Simulation summary

1. Bi₂Ga₃SbSe₆Te₃ (space group P31m, No. 157): r²SCAN+D3(BJ) (remark: doubtful: the cell and its end members may not have kept one structure) energy of mixing from GaSbSe2Te and GaBiSe2Te in the P3m1 structure -1.006 meV/atom